Simulation summary

Crystal & Space group & System & Theory & Remark & Result \\
\hline
zinc-blende BePo & F$\bar{4}$3m & - & r2SCAN meta-GGA & - & calculated width of the largest electronic gap close to E$_{F}$ 1.970 eV; calculated occupied-unoccupied gap 1.970 eV \\
SrBi(BO$_{3}$)$_{2}$ & C2/c & - & r2SCAN meta-GGA & has imaginary modes; may be too low, without LO-TO splitting & largest phonon frequency in the Brillouin zone 1307 cm^-1 \\
Sr$_{6}$CaMg$_{2}$ & C2/m & - & r2SCAN meta-GGA & - & elastic shear modulus 6.4 GPa; Young's modulus E 16.7 GPa; Poisson ratio (ν) 0.31; ρ$_{calc}$ 2.44 g/cm3; K 14.7 GPa; universal anisotropy 4.0 \\
Yb$_{2}$GeS$_{4}$ & P2$_{1}$/m & - & r2SCAN meta-GGA & - & first-order pressure coefficient of the electronic gap -11.1 meV/GPa; calculated ∂E$_{g}$/∂(ln V) 0.44 eV; calculated hydrostatic deformation potential of the lowest direct gap (dE/d ln V) 0.25 eV; K 40.2 GPa \\
InGaBSb$_{3}$(100) slab & Imm2 & 8.3 Å film & r2SCAN meta-GGA & - & mean nearest-neighbour distance 2.507 angstrom; geometric slab thickness excluding atomic radii 6.788 angstrom; smallest interatomic separation 2.254 angstrom \\
Ba4AsBr5 & Immm & - & r2SCAN meta-GGA & - & enthalpy of formation -2.35 eV per atom \\
La$_{2}$Ni$_{3}$IrP$_{4}$ & P$\bar{4}$m2 & - & r2SCAN meta-GGA & - & Ir 5d-band center vs. E$_{F}$ (occupied states) -3.52 eV; n(P 3p) per atom summed over filled states 3.6; P 3p-band center vs. E$_{F}$ (occupied states) -4.61 eV \\
Ca$_{3}$Al$_{2}$(SeO$_{3}$)$_{6}$ & R$\bar{3}$c & - & r2SCAN meta-GGA & - & E$_{hull}$ 0.0 meV per atom; cohesive energy per atom 4.65 eV per atom; ρ$_{calc}$ 3.96 g/cm3 \\
NpP & P$\bar{6}$m2 & - & r2SCAN-L & - & atomic volume 23.3 Å^3/atom \\
Si$_{0.85}$Mg$_{0.15}$O$_{1.26}$N$_{0.4}$ glass & - & - & r2SCAN meta-GGA & a learned potential made the glass & formation energy -2.398 eV per atom \\
W$_{2}$Ru$_{2}$GeSi$_{7}$ & P4mm & - & r2SCAN meta-GGA & - & atomic volume 13.4 Å^3/atom \\
SrCa$_{3}$Mn$_{2}$O$_{8}$ & P4mm & - & r2SCAN+U & - & B$_{0}$ 152 GPa \\
FeIr & R-3m & - & r2SCAN meta-GGA & - & atomic volume 13.3 Å^3/atom \\
HfZrTiSeS$_{5}$ & Cm & - & r2SCAN+D3(BJ) & - & avg. distance from S to its 3 NNs 2.510 angstrom; avg. distance from Se to its 3 NNs 2.633 angstrom \\
BiZrO$_{4}$(010) slab & P$\bar{1}$ & terminated by a half-occupied layer of O over a half-occupied layer of O and Bi, from the bulk band edges & HSE06 hybrid DFT & - & surface EA 4.02 eV \\
ScMgCo$_{4}$ & F$\bar{4}$3m & - & r2SCAN meta-GGA & - & n(Sc 3d) per atom summed over filled states 2.1; Sc 3d-band center vs. E$_{F}$ (occupied states) -2.26 eV; n(Co 3d) per atom summed over filled states 7.8; Co 3d-band center vs. E$_{F}$ (occupied states) -2.70 eV \\
β′-MoO3 & P21/c & - & r2SCAN+U & - & Debye sound velocity 3.29 km/s; highest acoustic velocity v$_{max}$ over all propagation directions 5.64 km/s; slowest speed of sound in any crystal direction 2.41 km/s; polycrystalline acoustic impedance 20.1 MRayl; amorphous limit of the lattice thermal conductivity at 300 K from the Cahill model 0.95 W/(m K) \\
LiAl$_{2}$Cr$_{3}$O$_{6}$(CO$_{3}$)$_{2}$ & R$\bar{3}$ & - & r2SCAN meta-GGA & - & enthalpy of formation -2.27 eV per atom \\
2H-MoSe$_{2}$ & - & substitutional Nb on the Mo site, in the growth that favours it most & r2SCAN+rVV10 with HSE06 band edges & - & defect formation energy ΔH$_{D}$,q (q = 0, E$_{F}$ = E$_{V}$) 0.34 eV; defect formation energy ΔH$_{D}$,q (q = -1, E$_{F}$ = E$_{V}$) 0.43 eV \\
HfNi$_{4}$Al$_{3}$ & R$\bar{3}$m & - & r2SCAN meta-GGA & - & n(Hf 5d) per atom summed over filled states 3.2; Hf 5d-band center vs. E$_{F}$ (occupied states) -3.23 eV; n(Ni 3d) per atom summed over filled states 8.9; Ni 3d-band center vs. E$_{F}$ (occupied states) -2.41 eV; n(Al 3p) per atom summed over filled states 2.4; Al 3p-band center vs. E$_{F}$ (occupied states) -4.15 eV \\
DyPtIn & P-62m & - & r2SCAN meta-GGA & - & enthalpy of formation -1.15 eV per atom \\
MgSeO$_{3}$ & Pnma & substitutional Cl on the O site, site 8d at 0.18 0.08 0.36 & HSE06 hybrid DFT & - & charge-state transition level (+/0) referenced to the VBM 2.95 eV; charge-state transition level (+/0) under the CBM 2.66 eV; charge-state transition level (0/−) referenced to the VBM 4.09 eV; charge-state transition level (0/−) under the CBM 1.53 eV \\
BeSiAsP & I212121 & Cr on Be's site, in the growth that favours it most & r2SCAN with HSE06 band edges & - & defect formation energy ΔH$_{D}$,q (q = +2, E$_{F}$ = E$_{V}$) 0.74 eV; defect formation energy ΔH$_{D}$,q (q = +1, E$_{F}$ = E$_{V}$) 0.72 eV; defect formation energy ΔH$_{D}$,q (q = 0, E$_{F}$ = E$_{V}$) 1.48 eV; defect formation energy ΔH$_{D}$,q (q = -1, E$_{F}$ = E$_{V}$) 2.85 eV \\
Ba3PtAs4 & Immm & - & r2SCAN+rVV10 & - & elastic constant C$_{44}$ 32.7 GPa; elastic constant C$_{55}$ 16.4 GPa; elastic constant C$_{66}$ 18.9 GPa \\